Calculated properties

formula	space group	functional	remark	result
FeNiB	C2	r2SCAN	-	conventional cell volume 212.9 Å³; number of formula units Z 8
Cu2ZrS3	C2/m	PBEsol	-	conventional cell volume (Z = 4) 433.2 Å³; volume per atom 18.05 Å³
MgSi2Se5	P2_1	r²SCAN+rVV10	-	conventional cell volume 1606 Å³; number of atoms in the cell 64; volume per atom 25.10 Å³
ScNiAl	Cmcm	r2SCAN	-	conventional cell volume 368.4 Å³; number of formula units Z 8; volume per atom 15.35 Å³
Y2Mo4O15	P21/c	PBEsol	-	conventional cell volume (42 atoms) 663.6 Å³
K2Pd3O4	R-3m	r2SCAN	-	conventional cell volume (hexagonal axes, Z = 3) 482.2 Å³
PdNiAg2	Pmmm	PBE	-	conventional cell volume (4 atoms) 61.66 Å³
AuIn	R-3m	PET-OMAD-S (machine-learned potential)	doubtful: it relaxed to a cell whose proportions differ from the given one's by over 8%	conventional cell volume (hexagonal axes) 123.5 Å³; number of formula units Z 3; volume per atom 20.58 Å³
MoWIrCu	F222	r²SCAN+SOC	-	conventional cell volume 228.5 Å³; number of formula units Z 4
Sc2HfGe2	P4/mbm	PET-OMAD-S (machine-learned potential)	-	conventional cell volume 190.5 Å³; number of formula units Z 2
Cs2In2Br3Cl3	Fmm2	PBEsol	-	conventional cell volume (40 atoms) 1381 Å³
RuBe2	I4/mmm	r2SCAN	-	conventional cell volume (6 atoms) 59.88 Å³
Ga2AlN2P	Imm2	r2SCAN	-	conventional cell volume 165.0 Å³; number of formula units Z 2; volume per atom 13.75 Å³
CoAgCu5	R3m	PBEsol	-	conventional cell volume (hexagonal axes) 253.5 Å³; number of formula units Z 3
In7GeIrO8	F-43m	r2SCAN	-	conventional cell volume (Z = 4) 1049 Å³
SrAu2O2	I4_1/amd	r2SCAN	-	conventional cell volume (Z = 4) 350.4 Å³
cubic GeTiO3	-	vdW-DF-cx	-	conventional cell volume (5 atoms) 57.05 Å³
Cd2Pd3O8	R-3m	r2SCAN	-	conventional cell volume (hexagonal axes, Z = 3) 489.1 Å³
Y2Cu4P5	I4/mmm	r2SCAN	-	conventional cell volume (22 atoms) 352.2 Å³
zinc-blende ZnTe	-	WC	-	conventional cell volume 230.4 Å³; number of formula units Z 4
YCuAs2	P4/nmm	r2SCAN	-	conventional cell volume 149.9 Å³; number of atoms in the cell 8
Hf3Zr3GaBi2	P-62m	r2SCAN	-	conventional cell volume 201.2 Å³; number of formula units Z 1
CaZn2Cu4	I4/mmm	LDA	-	conventional cell volume 193.1 Å³; number of atoms in the cell 14
PtPdCu2	Fm-3m	TM	-	conventional cell volume 209.7 Å³; number of atoms in the cell 16